DFT results

Crystal	Symmetry	System	Method	Ir Mössbauer shift δ (w.r.t. Ir metal) [mm/s]
orthorhombic FeNi5Ir2	Pbam, orthorhombic	Ir-193 Moessbauer spectrometry	r2SCAN	0.68